Task: estimate the AM05 result for MoAlN2 (P3m1, No. 156).
Answer: unit cell volume (4 atoms) 44.35 Å³ and volume per atom 11.09 Å³

Task: estimate the PBEsol result for Sc3Sb2S (P-3m1).
Answer: unit cell volume (Z = 1) 130.6 Å³

Q: What does MACE-MPA-0 (machine-learned potential) give for Ga3PAs2 (Imm2, No. 44)?
A: The volume of the conventional unit cell (Z = 2) is 271.6 Å³.

Task: estimate the MS1 result for Ta3NbRh12 (Im-3m).
Answer: unit-cell volume 457.6 Å³ and number of atoms in the cell 32